Simulation summary

Compound & Space group & Theory & K$_0$ [GPa] \\
\hline
NaAg$_2$BiBr$_6$ & R3 & PBEsol & 28 \\
Pd2RhAl3 & P-3m1 & r²SCAN & 185 \\
Y$_2$CH$_2$ & P$\bar{3}$m1 & r²SCAN & 99 \\